Pt-Au compound PtAu₃ (space group I4/mmm, no. 139); DFT (r2SCAN); calculated band gap with SOC: 0.00 eV
Ti-Ta-Mn compound TiTaMn (space group Imma, no. 74); DFT (r2SCAN); calculated band gap with SOC: 0.00 eV